First-principles data

r²SCAN gives MgIrAl$_{5}$ in P4/mmm an energy above the hull (EAH) of 51 meV atom⁻¹, a cohesive energy E$_{c}$ of 4.21 eV atom⁻¹, a density of states at the Fermi level of 0.29 per eV per atom, a bare electronic specific heat coefficient γ of 4.83 mJ/(mol K²), a density ρ of 4.92 g/cm3 and a ΔH$_{f}$ (incl. SOC) of -0.380 eV atom⁻¹. r2SCAN+rVV10 gives PuHI in P4/nmm an energy above the hull (EAH) of 3 meV atom⁻¹, a cohesive energy E$_{c}$ of 3.51 eV atom⁻¹, a density of states at the Fermi level of 0.20 per eV per atom, a bare electronic specific heat coefficient γ of 1.44 mJ/(mol K²), a density ρ of 9.22 g/cm3 and a ΔH$_{f}$ (incl. SOC) of -0.913 eV atom⁻¹. r²SCAN gives PuIr$_{4}$B$_{4}$ in P4$_{2}$/n an energy above the hull (EAH) of 0.0 meV atom⁻¹, a cohesive energy E$_{c}$ of 6.85 eV atom⁻¹, a density of states at the Fermi level of 0.28 per eV per atom, a bare electronic specific heat coefficient γ of 5.94 mJ/(mol K²), a density ρ of 15.16 g/cm3 and a ΔH$_{f}$ (incl. SOC) of -0.548 eV atom⁻¹. r²SCAN predicts that Co$_{3}$RhIr$_{4}$ in Pmma has an energy above the hull (EAH) of 63 meV atom⁻¹, a cohesive energy E$_{c}$ of 5.96 eV atom⁻¹, a density of states at the Fermi level of 0.95 per eV per atom, a bare electronic specific heat coefficient γ of 17.92 mJ/(mol K²), a density ρ of 16.64 g/cm3 and a ΔH$_{f}$ (incl. SOC) of 0.044 eV atom⁻¹. r²SCAN predicts that TiWIr$_{6}$ in P4/mmm has an energy above the hull (EAH) of 0.0 meV atom⁻¹, a cohesive energy E$_{c}$ of 7.53 eV atom⁻¹, a density of states at the Fermi level of 0.28 per eV per atom, a bare electronic specific heat coefficient γ of 5.28 mJ/(mol K²), a density ρ of 20 g/cm3 and a ΔH$_{f}$ (incl. SOC) of -0.597 eV atom⁻¹. r²SCAN predicts that Hf2GaC in R-3m has an energy above the hull (EAH) of 43 meV atom⁻¹, a cohesive energy E$_{c}$ of 6.62 eV atom⁻¹, a density of states at the Fermi level of 0.25 per eV per atom, a bare electronic specific heat coefficient γ of 2.40 mJ/(mol K²), a density ρ of 11.3 g/cm3 and a ΔH$_{f}$ (incl. SOC) of -0.825 eV atom⁻¹. r²SCAN predicts that In2Ga2Sn in P4/mbm has an energy above the hull (EAH) of 109 meV atom⁻¹, a cohesive energy E$_{c}$ of 2.64 eV atom⁻¹, a density of states at the Fermi level of 0.40 per eV per atom, a bare electronic specific heat coefficient γ of 4.75 mJ/(mol K²), a density ρ of 6.84 g/cm3 and a ΔH$_{f}$ (incl. SOC) of 0.111 eV atom⁻¹. r²SCAN gives Nb$_{2}$CuZn in P4/mmm an energy above the hull (EAH) of 84 meV atom⁻¹, a cohesive energy E$_{c}$ of 4.58 eV atom⁻¹, a density of states at the Fermi level of 0.59 per eV per atom, a bare electronic specific heat coefficient γ of 5.56 mJ/(mol K²) and a density ρ of 8.53 g/cm3. r²SCAN gives La$_{6}$IrPt$_{3}$ in P2$_{1}$/c an energy above the hull (EAH) of 31 meV atom⁻¹, a cohesive energy E$_{c}$ of 5.74 eV atom⁻¹, a density of states at the Fermi level of 0.82 per eV per atom, a bare electronic specific heat coefficient γ of 19.3 mJ/(mol K²), a density ρ of 8.89 g/cm3 and a ΔH$_{f}$ (incl. SOC) of -0.931 eV atom⁻¹. r²SCAN predicts that Ir$_{4}$CuGa$_{3}$ in I4/mmm has an energy above the hull (EAH) of 6 meV atom⁻¹, a cohesive energy E$_{c}$ of 5.46 eV atom⁻¹, a density of states at the Fermi level of 0.29 per eV per atom, a bare electronic specific heat coefficient γ of 5.36 mJ/(mol K²), a density ρ of 15.96 g/cm3 and a ΔH$_{f}$ (incl. SOC) of -0.325 eV atom⁻¹. r²SCAN predicts that La$_{6}$PdAg$_{2}$ in Amm2 has an energy above the hull (EAH) of 37 meV atom⁻¹, a cohesive energy E$_{c}$ of 4.00 eV atom⁻¹, a density of states at the Fermi level of 0.92 per eV per atom, a bare electronic specific heat coefficient γ of 19.62 mJ/(mol K²) and a density ρ of 6.98 g/cm3. r²SCAN gives ScNiB4 in I4/mmm an energy above the hull (EAH) of 74 meV atom⁻¹, a cohesive energy E$_{c}$ of 6.11 eV atom⁻¹, a density of states at the Fermi level of 0.27 per eV per atom, a bare electronic specific heat coefficient γ of 3.78 mJ/(mol K²) and a density ρ of 4.35 g/cm3. r²SCAN gives Rb$_{3}$Sr$_{3}$IrO$_{8}$ in R$\bar{3}$m an energy above the hull (EAH) of 75 meV atom⁻¹, a cohesive energy E$_{c}$ of 4.39 eV atom⁻¹, a density of states at the Fermi level of 0.52 per eV per atom, a bare electronic specific heat coefficient γ of 18.4 mJ/(mol K²), a density ρ of 4.81 g/cm3 and a ΔH$_{f}$ (incl. SOC) of -1.903 eV atom⁻¹. r²SCAN gives Mg5Au2In4 in Pbam an energy above the hull (EAH) of 3 meV atom⁻¹, a cohesive energy E$_{c}$ of 2.59 eV atom⁻¹, a density of states at the Fermi level of 0.33 per eV per atom, a bare electronic specific heat coefficient γ of 8.5 mJ/(mol K²), a density ρ of 6.97 g/cm3 and a ΔH$_{f}$ (incl. SOC) of -0.327 eV atom⁻¹. r²SCAN predicts that DyPtP in P$\bar{6}$m2 (remark: 4f levels left out) has an energy above the hull (EAH) of 0.0 meV atom⁻¹, a density of states at the Fermi level of 0.36 per eV per atom, a bare electronic specific heat coefficient γ of 2.55 mJ/(mol K²), a density ρ of 11.4 g/cm3 and a ΔH$_{f}$ (incl. SOC) of -1.508 eV atom⁻¹. r2SCAN+rVV10 gives Cs3Pu2Cl7 in I4/mmm an energy above the hull (EAH) of 45 meV atom⁻¹, a cohesive energy E$_{c}$ of 3.87 eV atom⁻¹, a density of states at the Fermi level of 0.13 per eV per atom, a bare electronic specific heat coefficient γ of 3.6 mJ/(mol K²), a density ρ of 4.37 g/cm3 and a ΔH$_{f}$ (incl. SOC) of -2.232 eV atom⁻¹.